Calculated properties

Calculations on Co4 Mn1 Sc1 [F-43m, No. 216] with HSE12s yield a net magnetic moment of 11.87 μB/formula unit.
Calculations on Bi2 Li3 Sm1 [P-3m1, No. 164] with LDA+U (remark: other calculations of this phase find no net moment) yield a net moment per formula unit of 5.79 μB.
With r2SCAN meta-GGA, we obtain for Cu1 Ni1 Te3 Zr1 [C2/m, No. 12] a magnetic moment of 0.00 μB/formula unit.
Calculations on F7 Ga1 Hf1 [Cmme, No. 67] with r2SCAN+rVV10 yield a total magnetic moment of 0.00 μB/formula unit.
With DFT (PBEsol), we obtain for Mg2 Mn1 Pd3 [P-3m1, No. 164] (remark: not the ground state) a total spin moment of 4.35 μB/formula unit.
Calculations on LiAlO2 [Pna21] with r2SCAN+rVV10 yield a net magnetic moment per formula unit of 0.00 μB.
With r2SCAN meta-GGA, we obtain for rhodium sesquioxide (Rh2O3) [Fddd, No. 70] a total spin moment per formula unit of 0.00 μB.
With r2SCAN meta-GGA, we obtain for Ba1 O12 Si4 Sr3 [C2, No. 5] a net moment of 0.00 μB/formula unit.
Calculations on F4 O4 Zr3 [P-43m, No. 215] with r2SCAN meta-GGA yield a total spin moment per formula unit of 0.00 μB.
Calculations on LiCuO2 [R-3m] with DFT (PBE) (remark: not the ground state) yield a net magnetic moment per formula unit of 2.00 μB.
With BEEF-vdW, we obtain for Cd1 Gd3 Mg2 [Cmmm, No. 65] (remark: another spin order may be lower) a net magnetic moment of 22.69 μB/formula unit.
With r2SCAN meta-GGA, we obtain for Ba1 O5 Yb4 [R-3m, No. 166] a total magnetic moment of 0.67 μB per formula unit.